According to rVV10, monoclinic C₃H₃ClN₂O₃ [P2₁/m] has a volume of the conventional unit cell (Z = 2) of 268.6 Å³ and a volume per atom of 11.19 Å³.
At the r2SCAN level, orthorhombic Be1 Cd2 S2 Se1 [Imm2] shows a volume of the unit cell (12 atoms) of 268.5 Å³.
According to r2SCAN+rVV10, orthorhombic Ba1 Co1 N1 [Cmcm] has a volume of the conventional unit cell (Z = 4) of 249.0 Å³ and a volume per atom of 20.75 Å³.
According to rev-vdW-DF2, orthorhombic Cl4 I4 Nb1 Sb1 [Imm2] has a unit cell volume of 659.5 Å³ and a number of atoms in the cell of 20.